Calculated properties

Compound	Space group	System	Functional	Remark	Result
Hf2Co6C	#225	spin-restricted	LDA	-	calculated band gap 0.00 eV
a-SiO2 with a Ga3W overlayer	-	-	r²SCAN with HSE06 band edges	a learned potential made the glass; doubtful	Φ_Bp 4.93 eV
Gd4GaSbS9	#41	-	r²SCANh	in its own antiferromagnetic order	magnetic moment 0.00 Bohr magnetons per atom
MgZrPt2Al2	#164	-	r2SCAN	-	bulk modulus K 143 GPa